First-principles data

| Crystal | Symmetry | Case | Method | S binding energy (one added atom) [eV] | Relaxation volume of one S interstitial [Å^3] | Change in total magnetic moment of the cell on adding one S atom [μ_B] |
|---|---|---|---|---|---|---|
| TaNb2B4 | #71 | S interstitial | DFT (r2SCAN) | -7.62 | 20.4 | 0.00 |